ordered Pt2Ge0.5Si0.5 (space group P4/mmm) by DFT (r2SCAN) -> a-axis length 3.956 angstrom, c 6.146 angstrom